With HSE06, we obtain for BaCaOS in P63mc (remark: without LO-TO splitting) an ω_max(Γ) of 550 1/cm.
Calculations on intermetallic Ca8Rh3Ag2 in Cmmm with r²SCAN yield an electric field gradient (EFG) V_zz at silver nuclei of -2.41 ×10²¹ V/m² and a (V_xx − V_yy)/V_zz at the Ag site of 0.00.
Calculations on MgZn5Te2Se4 in Cm with MACE-MPA-0+D3(BJ) (machine-learned potential) yield a volume per atom of 25.2 Å³ per atom.
Calculations on barium tantalum nitride (BaTaN2) in Cmce with r²SCAN yield an electron occupation of the 5p subshell per barium atom of 6.0, a VBM-referenced center of mass of the occupied Ba 5p partial DOS of -14.08 eV, an electron occupation of the 5d subshell per tantalum atom of 3.0, a VBM-referenced center of mass of the occupied Ta 5d partial DOS of -4.57 eV, an electron occupation of the 2p subshell per nitrogen atom of 4.2 and a VBM-referenced center of mass of the occupied N 2p partial DOS of -4.47 eV.